{"compound": "PbSrGeO4", "space_group": "P2_12_12_1", "method": "r2SCAN", "field gradient Vzz (Ge) [×10²¹ V/m²]": -4.26, "field gradient's asymmetry (Ge)": 0.98, "quadrupole coupling size (Ge) [MHz]": 20.2, "highest NQR line (Ge) [MHz]": 3.09}
{"compound": "FeMn2Se4", "space_group": "C2/m", "method": "r2SCAN", "field gradient Vzz (Mn) [×10²¹ V/m²]": 0.34, "field gradient's asymmetry (Mn)": 0.76, "quadrupole coupling size (Mn) [MHz]": 2.72, "highest NQR line (Mn) [MHz]": 0.749, "field gradient Vzz (Fe) [×10²¹ V/m²]": -3.83, "field gradient's asymmetry (Fe)": 0.73}